Simulation summary

BaSrLaHfO6 (Cm) by HSEsol (remark: doubtful: the cell and its end members may not have kept one structure) => formation energy referenced to the C2/m phases of Ba₂LaHfO₆ and Sr₂LaHfO₆ 3.253 meV atom⁻¹
CaNiAs₂ (Cmcm, no. 63) by r²SCAN => shear elastic modulus 31.0 GPa, Young's modulus 82.9 GPa, Poisson ratio (ν) 0.34, theoretical density 5.52 g/cm^3, modulus of hydrostatic compression 84.0 GPa, A_U 0.55